Computed values

At the r2SCAN meta-GGA level, monoclinic La1 O4 Sb1 (space group P2₁/c) shows a total magnetic moment per formula unit of 0.00 μB.
According to r²SCAN+rVV10, trigonal B4 Cu1 Li4 (space group P3̄m1) has a total magnetic moment of 0.00 μB per formula unit.
At the PBEsol+SOC level, CoNiAgAl (space group Pmm2) (remark: another spin order may be lower) shows a magnetic moment per formula unit of 1.28 μB.
At the r²SCAN+rVV10 level, cubic Ge1 Mg2 Ru1 (space group Fm3̄m) shows a total magnetic moment per formula unit of 0.00 μB.
At the r2SCAN meta-GGA level, CsU3O9 (space group P6/mmm) (remark: the magnetic order is undecided) shows a magnetic moment per formula unit of 1.00 μB.
According to HLE17, rhombohedral Cu1 Fe1 O6 P2 (space group R3) (remark: another spin order may be lower) has a total magnetic moment of 5.0 μB per formula unit.
According to r²SCAN+rVV10, Li8PtN2 (space group P6/mmm) has a total spin moment per formula unit of 0.00 μB.
At the r²SCAN+U level, monoclinic Cs2 Cu1 O4 V1 (space group C2/m) shows a total spin moment of 0.00 μB per formula unit.
According to r²SCAN+U+rVV10, Ca2MnCl6 (space group Pnnm) has a magnetic moment of 5.00 μB/formula unit.
According to OFR2, tetragonal Au1 Mn3 N1 (space group P4̄m2) has a magnetic moment per formula unit of 0.00 μB.
According to r2SCAN meta-GGA, KTaTe3 (space group P63/mmc) has a net magnetic moment of 0.00 μB per formula unit.
At the PBEsol+SOC level, tetragonal Co3 Mn4 Ni1 (space group P4/mmm) shows a total spin moment per formula unit of 16.82 μB.
At the r2SCAN meta-GGA level, orthorhombic Cr2 F5 O15 V8 (space group Amm2) (remark: another spin order may be lower) shows a M_tot per f.u. of 17.01 μB.
At the rev-vdW-DF2 level, orthorhombic Al1 C1 Y1 (space group Cmcm) shows a total magnetic moment of 0.00 μB per formula unit.
According to r2SCAN meta-GGA, monoclinic Co1 Sn1 Zn1 (space group P2₁/m) has a magnetic moment of 1.3 μB/formula unit.
At the r2SCAN meta-GGA level, rhombohedral Al1 Ni4 Si3 (space group R3) shows a magnetic moment of 0.00 μB per formula unit.
At the r2SCAN meta-GGA level, monoclinic Hg1 O6 Sr2 W1 (space group C2/m) shows a total magnetic moment of 0.00 μB per formula unit.
According to r2SCAN meta-GGA, orthorhombic Ge1 O4 Rh1 (space group Cmmm) has a total spin moment per formula unit of 0.00 μB.
According to r²SCAN+rVV10, rhombohedral Cu3 F3 O3 Te1 (space group R3) (remark: another spin order may be lower) has a total magnetic moment per formula unit of 2.0 μB.
At the HSE12s level, inverse trirutile WV₂O₆ (remark: other calculations of this phase find no net moment) shows a total magnetic moment of 4.00 μB per formula unit.
At the r2SCAN meta-GGA level, cubic Ir7 Mn1 (space group Fm3̄m) shows a net moment per formula unit of 0.00 μB.
At the DFT (PBEsol) level, Ni2TiIn (space group Fm-3m) shows a total spin moment of 0.00 μB per formula unit.
At the rMS-RPBEl level, tetragonal Ir3 Mn4 Ni1 (space group I4/mmm) (remark: another spin order may be lower) shows a magnetic moment of 16.94 μB per formula unit.
At the r2SCAN meta-GGA level, CoPd5Te4 (space group I222) shows a magnetic moment of 1.03 μB/formula unit.